Calculations on hexagonal Sr-Cu-Zn compound SrCuZn in P-62m, no. 189 with HSE12s yield a near-Fermi-level density of states (DOS, window half-width ≈ 0.4 eV) of 0.510 states/eV per atom.
With vdW-DF-cx, we obtain for orthorhombic HRhS2 in Pmn2_1, no. 31 a lowest q = 0 optical phonon frequency ν_opt (minus sign if imaginary) of 94.50 cm⁻¹.
Calculations on monoclinic cobalt nickel antimonide CoNiSb4 in P2/m, no. 10 with r²SCAN (remark: metallic, and in good metals electrons carry most of the heat) yield a B/G of 1.96, a speed of longitudinal sound waves of 4.59 km s⁻¹, a transverse wave speed c_T of 2.53 km s⁻¹, an average speed of sound of 2.82 km s⁻¹, a T_D of 306 K and a minimum lattice thermal conductivity of 0.71 W/mK.
With r²SCAN, we obtain for tetragonal Hg-Ag-Pd compound Hg4Ag4Pd in I4/mmm, no. 139 a volume per atom of 19.2 A^3/atom.
Calculations on triclinic Li2Mg2MnFeP4O16 in P1, no. 1 with r2SCAN+U yield a 3d-projected electron count per Mn site in the occupied bands of 4.9, an occupied Mn 3d band center relative to the valence band maximum of -3.33 eV, a 3d-projected electron count per Fe site in the occupied bands of 5.6, an occupied Fe 3d band center relative to the valence band maximum of -6.07 eV, a 3p-projected electron count per P site in the occupied bands of 1.0 and an occupied P 3p band center relative to the valence band maximum of -5.29 eV.
With r²SCAN, we obtain for tetragonal Rh-Ni-Zn compound RhNi2Zn3 in P4/mmm, no. 123 (remark: without LO-TO splitting) a highest optical phonon frequency at Γ of 242 cm⁻¹.
Calculations on a neutral Si vacancy (V_Si) in rhombohedral Y8SiTe3Se3 in R-3m, no. 166 (Si-rich growth conditions) with r2SCAN+rVV10 yield a formation energy of the unrelaxed defect of 3.94 eV.
Calculations on antisite Cu on the In sublattice (Cu_In) in chalcopyrite copper indium telluride (optimal growth conditions for forming the defect) with r2SCAN+rVV10 with HSE06 band edges (remark: further charges may be stable) yield a formation energy at the VBM for charge state -2 of 1.29 eV.
With r2SCAN with HSE06 band edges, we obtain for a Cs vacancy (V_Cs) in trigonal CsSbP2O8 in P-3, no. 147 (optimal growth conditions for forming the defect) (remark: further charges may be stable) a formation energy at the VBM for charge state 0 of 1.60 eV and a formation energy at the VBM for charge state -1 of 3.37 eV.
With r2SCAN+rVV10, we obtain for Ag2SnTe3 in Immm a magnetization M of 0.00 Bohr magnetons per atom.
Calculations on orthorhombic thallium cerium zinc telluride TlCeZnTe3 in Cmcm, no. 63 with r2SCAN+rVV10 yield a Ce spin moment magnitude (with SOC) of 1.04 μB.
With r²SCAN, we obtain for orthorhombic La-In-Al compound La11In9Al4 in Cmmm, no. 65 a mean Bader atomic volume of lanthanum of 26.0 Å3, a mean Bader atomic volume of indium of 34.7 Å3 and a mean Bader atomic volume of aluminum of 25.0 Å3.
Calculations on Mn2Pd3Au6 in C2/m with r²SCAN yield a Mn spin moment magnitude (with SOC) of 4.29 μB.
With PBEsol+DMFT, we obtain for cubic vanadium silver telluride V4AgTe8(001) in F-43m, no. 216 (16.3 Å thick film) a maximum dynamically screened moment of a d shell in the paramagnetic state of 1.939 μB and a max. d-shell μ_inst of 2.523 μB.
With r²SCAN, we obtain for BaAuGe in P213 a C_abs/V of a small sphere in water (400–700 nm) of 15 μm²/μm³ and a C_abs/V of a small sphere in water (700–1350 nm) of 7.7 μm²/μm³.
Calculations on rhombohedral ytterbium iron oxide YbFe2O4 in R-3m, no. 166 with PBE+U yield a calculated band gap of 0.00 eV. Experiment gives YbFe2O4 (R-3m) an optical gap of 0.1 eV (approximate, linear extrapolation of absorption coefficient, ~50 nm film on YSZ (111), optical absorption edge extrapolation).
With r2SCAN+U shifted to the HSE06 gap, we obtain for A-site-ordered perovskite Fe4Cu3TmO12 in Im-3, no. 204 (remark: 4f levels left out) a static refractive index n(0) of 2.85, a high-frequency dielectric constant ε_∞ of 8.14, an optical constant n at 589 nm of 4.23, a direct absorption onset at α = 1 μm⁻¹ of 2.03 eV, a calculated excess of the optical onset over the energy gap of 0.00 eV and a direct absorption onset at α = 10 μm⁻¹ of 2.16 eV.
With r2SCAN+SOC, we obtain for holes in orthorhombic ZnSr2AsP in Cmc2_1, no. 36 a peak relaxation-time-normalized power factor at room temperature of 5.1 ×10¹⁰ W/(m K² s), a peak relaxation-time-normalized power factor at 600 K of 16 ×10¹⁰ W/(m K² s) and a peak relaxation-time-normalized power factor at 900 K of 28 ×10¹⁰ W/(m K² s).
Calculations on cubic gallium bismuth arsenide Ga4Bi3As in P-43m, no. 215 with r2SCAN+rVV10 yield a mean Bader atomic volume of gallium of 21.4 Å3, a mean Bader atomic volume of bismuth of 38.6 Å3 and a mean Bader atomic volume of arsenic of 31.3 Å3.
With r2SCAN+rVV10, we obtain for Y3SI7 in P3m1 a heat of formation of -1.72 eV per atom.
With HSE06, we obtain for a random alloy of Mg0.375Ni0.625O in Fm-3m, no. 225 a calculated band gap of 4.77 eV.
With r²SCAN, we obtain for hexagonal Sr7H12Cl2 in P-6, no. 174 an ω_max of 1089 cm⁻¹, an average phonon frequency ⟨ω⟩ of 527 cm⁻¹, a Debye temperature from the mean phonon frequency of 1010 K, a largest phonon band gap of 380 cm⁻¹, a zero-point energy correction of 97.9 meV atom⁻¹ and a c_v at 298 K of 0.449 J/(g K).
With r2SCAN+rVV10, we obtain for telluronevskite (Bi3TeSe2) in P-3m1, no. 164 a mean Bader atomic volume of bismuth of 28.9 Å3, a mean Bader atomic volume of tellurium of 36.9 Å3 and a mean Bader atomic volume of selenium of 32.9 Å3.
Calculations on holes in Ba2ScGaO5 in Imma with HSE06+SOC yield a Seebeck coefficient S at room temperature and doping concentration 1e+18 cm⁻³ of 627 uV/K, a Seebeck coefficient S at room temperature and doping concentration 1e+19 cm⁻³ of 429 uV/K, a Seebeck coefficient S at room temperature and doping concentration 1e+20 cm⁻³ of 239 uV/K and a Seebeck coefficient S at room temperature and doping concentration 1e+21 cm⁻³ of 85 uV/K.